r²SCAN run on hexagonal ordered Hf0.25Zr0.75 in No. 194 finished: ξ_clean (r²SCAN) = 685 nm, clean-limit London penetration depth (r2SCAN) = 60 nm, r2SCAN product λ⟨ω²⟩ of EPC constant and mean square phonon frequency = 97 meV², r2SCAN logarithmically averaged phonon energy ħω_log = 12.3 meV